First-principles data

[DFT (PBEsol)] AlHfNbO6 (P4_2nm, no. 102): cell volume = 197.8 Å³, number of formula units Z = 2
[r2SCAN meta-GGA] RbTaN2 (I-42d, no. 122): cell volume = 314.2 Å³, number of formula units Z = 4, volume per atom = 19.64 Å³
[r2SCAN meta-GGA] Mg2NbN3 (P-3m1, no. 164): unit cell volume (Z = 1) = 64.98 Å³, volume per atom = 10.83 Å³
[PET-OMAD-S (machine-learned potential)] Ba2IrO4 (I4/mmm, no. 139): conventional cell volume = 210.4 Å³, number of formula units Z = 2
[r2SCAN meta-GGA] SrCaAg4 (Imm2): cell volume V = 291.7 Å³, number of formula units Z = 2
[DFT (PBEsol)] Ti2TaMo3 (P3m1, no. 156): cell volume V = 94.74 Å³, number of formula units Z = 1
[r2SCAN meta-GGA] Ti2AlB2 (P-6m2, no. 187): unit cell volume = 60.00 Å³, number of formula units Z = 1
[PET-MAD-S 1.6 (machine-learned potential)] SbTe3 (P4/mmm): cell volume V = 127.2 Å³, number of formula units Z = 1
[HSE06 hybrid DFT] Sr3Hf2S7 (I4/mmm, no. 139): unit cell volume = 598.7 Å³, number of formula units Z = 2
[DFT (PBEsol)] ScZrRh2 (Fm-3m): volume of the conventional unit cell (16 atoms) = 267.9 Å³, volume per atom = 16.74 Å³
[r2SCAN meta-GGA] K2Ag (P6/mmm): unit-cell volume = 113.6 Å³, number of atoms in the cell = 3, volume per atom = 37.86 Å³
[r2SCAN meta-GGA] NaBeB3O6 (Pna2_1, no. 33): unit-cell volume = 473.9 Å³, number of atoms in the cell = 44
[r2SCAN meta-GGA] Na2CaO2 (Pbcn, no. 60): conventional cell volume (Z = 4) = 303.4 Å³
[r²SCAN+rVV10] Ba2GeSe4 (Ama2, no. 40): volume of the conventional unit cell = 896.8 Å³, number of formula units Z = 4
[r²SCAN+rVV10] TiCoNi2Sb4 (P3m1): cell volume (80 atoms) = 1477 Å³
[DFT (PBEsol)] CeRuSn (C2/m): unit-cell volume (12 atoms) = 264.8 Å³
[r2SCAN meta-GGA] Ag2InGaO4 (P-3m1): volume of the unit cell (8 atoms) = 106.6 Å³
[r2SCAN meta-GGA] ScNiAs (P-62m, no. 189): conventional cell volume (9 atoms) = 136.6 Å³, volume per atom = 15.18 Å³
[rev-vdW-DF2] SiC (silicon carbide) (P-6m2, no. 187): unit cell volume (4 atoms) = 55.20 Å³
[r2SCAN meta-GGA] Ag2HgSnS2Se2 (Amm2, no. 38): cell volume V = 842.7 Å³, number of formula units Z = 4
[DFT (PBE)] cubic potassium hexachlorostannate: cell volume (Z = 4) = 1072 Å³
[SevenNet-l3i5 (machine-learned potential)] AlNb2Mo3Co7 (R3m): volume of the conventional unit cell (hexagonal axes) = 504.7 Å³, number of atoms in the cell = 39, volume per atom = 12.94 Å³
[r²SCANh] Tl2HgO2 (C2/m, no. 12): unit-cell volume = 231.7 Å³, number of formula units Z = 2
[DFT (PBEsol)] ordered PdIn0.5Al1.5 (Fmm2, no. 42): volume of the unit cell (24 atoms) = 406.0 Å³, volume per atom = 16.92 Å³
[r2SCAN meta-GGA] MnAlSi (Fdd2, no. 43): unit cell volume = 296.6 Å³, number of atoms in the cell = 24
[r²SCAN+rVV10] CuAu-type NaBi: conventional cell volume = 55.46 Å³, number of atoms in the cell = 2
[r2SCAN meta-GGA] Y2VFeO2Se4 (C2/m, no. 12) (remark: doubtful: the cell isn't fully relaxed): volume of the unit cell (20 atoms) = 343.4 Å³
[DFT (PBEsol)] Sc2GeSi2 (P4/mbm, no. 127): cell volume V = 174.1 Å³, number of formula units Z = 2
[DFT (PBEsol)] Y5B (R-3m, no. 166): unit-cell volume (hexagonal axes) = 490.6 Å³, number of formula units Z = 3
[r2SCAN meta-GGA] ZrNiP (P6_3/mmc, no. 194): volume of the unit cell = 88.32 Å³, number of atoms in the cell = 6
[DFT (PBEsol)] Y3PdLiAg (I4/mmm, no. 139): unit-cell volume (24 atoms) = 539.2 Å³
[MACE-MPA-0 (machine-learned potential)] KNa2AsO4 (I-42m, no. 121): conventional cell volume = 254.3 Å³, number of atoms in the cell = 16, volume per atom = 15.89 Å³